Q: What does r2SCAN give for ordered Hf₂Ni₂GaSb₀.₅As₀.₅ [C2, monoclinic]?
A: The ρ is 10.42 g/cm³, the E_hull (compound itself excluded from the hull) is 3 meV atom⁻¹ and the cohesive energy per atom is 5.35 eV atom⁻¹.

Task: estimate the r2SCAN+SOC result for LuScIn4S8 [C2/m].
Answer: volume per atom 24 Å³/atom

Q: What does r2SCAN+U give for Ca₂VO₃ [P3̄m1, trigonal]?
A: The average second-order on-site IFC of Ca atoms is 170 N/m, the average second-order on-site IFC of V atoms is 185 N/m and the average second-order on-site IFC of O atoms is 147 N/m.

Q: What does HSE06 give for ordered LiMo₃Se₁.₅S₁.₅ [P3̄, trigonal]?
A: The theoretical E_g^dir is 0.48 eV.

Task: estimate the r2SCAN+rVV10 shifted to the HSE06 gap result for BaCuBr₄ [I4̄m2, tetragonal].
Answer: theoretical onset–gap separation (E_onset − E_gap) 0.09 eV, direct absorption edge (α = 10 μm⁻¹) 2.23 eV, absorption coefficient at 589 nm from direct transitions 0.00 per μm and ideal solar cell efficiency η (thickness L = 0.5 μm, direct absorption) 17.2 %

Task: estimate the r2SCAN result for Cu₂InBSe₄ [I4̄, tetragonal] (600 K).
Answer: cubic-to-harmonic force ratio in percent at classical thermal displacements 27, percent 4-phonon contribution to τ⁻¹ of heat-carrying phonons 19 and percentage contribution of tunneling to thermal conductivity 12

Task: estimate the r2SCAN + spin-orbit coupling result for GeTe2 [I-42d] (remark: The undoped crystal's own electrons and holes change the coefficient by 10 μV/K or more up to 10¹⁹ per cm³ at 600 K and up to 10²⁰ at 900 K, and the second set's often at heavier doping and lower temperature too. Those values, of which some even have their sign reversed, hang on the gap, and on giving electrons and holes the same relaxation time. r2SCAN usually makes a gap too narrow. HSE06 gives these bands a gap of 0.61 eV).
Answer: Seebeck coefficient S_a of the undoped material at 300 K -103 uV/K, Seebeck coefficient S_a of the undoped material at 600 K -54 uV/K, Seebeck coefficient S_a of the undoped material at 900 K -35 uV/K, intrinsic Seebeck coefficient along the c axis at 300 K 83 uV/K, intrinsic Seebeck coefficient along the c axis at 600 K -11 uV/K and intrinsic Seebeck coefficient along the c axis at 900 K -29 uV/K

Task: estimate the r2SCAN+rVV10 result for C₁₂H₈CuI₂N₂O₄ [P2₁/c, monoclinic].
Answer: magnetic moment 0.0 μB/atom